DFT results

Compound, Method, Remark, E [GPa], Mean bond length ⟨d⟩ [Å], Formation energy [eV per atom], Pressure [GPa]
a-C51H31Si18 (mass density 1.798 g cm⁻³), r2SCAN+rVV10, a learned potential made the glass, 90.179, 1.742, 0.205, 0.127